Al4Ni5Mn [P4/mmm, #123] by r²SCAN → μ0M 0.47 T, spin polarisation P(EF) -19 %
Pnma CoB(001) on P21/c La2Si2O7(001) by r2SCAN+rVV10 (remark: this method failed a lab check: work of separation) → work per unit area to separate the interface into two free surfaces 1.44 J/m2
RuSbP [Pmn21, #31] by r2SCAN + spin-orbit coupling (remark: The undoped crystal's own electrons and holes change the coefficient by 10 μV/K or more up to 10¹⁸ per cm³ at 300 K, up to 10²⁰ at 600 K and up to 10²⁰ at 900 K, and the second set's often at heavier doping and lower temperature too. Those values hang on the gap, and on giving electrons and holes the same relaxation time. r2SCAN usually makes a gap too narrow. HSE06 gives these bands a gap of 0.61 eV) → Seebeck tensor component Scc at 300 K without doping 326 μV/K, Seebeck tensor component Scc at 600 K without doping 196 μV/K, Seebeck tensor component Scc at 900 K without doping 153 μV/K
SnMn2O6 [Pbcn, #60], (311) surface by r²SCAN → specific surface energy 1.43 J/m2
GaCu3Pt2 [Pmm2, #25] by r²SCAN → first-neighbor distance r(Cu–Cu) 2.34 angstrom, first-neighbor distance r(Cu–Ga) 2.40 angstrom, first-neighbor distance r(Pt–Cu) 2.70 angstrom, first-neighbor distance r(Pt–Ga) 2.70 angstrom
Hf2CB [P4/nmm, #129] by LDA → heat of formation -0.73 eV/atom
ZrTaC [R3m] by HSE06 → lowest ω_opt(Γ) (< 0 if imaginary) 158.8 cm⁻¹
tetragonal thallium monosulfide [I4/mcm, #140], using the r2SCAN-rVV10 relaxed structure by G0W0 from r2SCAN, plus r2SCAN's shift by spin-orbit coupling → computed min. direct gap 1.57 eV; vs measured: TlS (TlS II, α-NaFeO2 type, R-3m): optical gap 1.0 eV (298 K, metastable high-pressure phase, measured at ambient pressure; approximate, ±0.1 eV, optical absorption)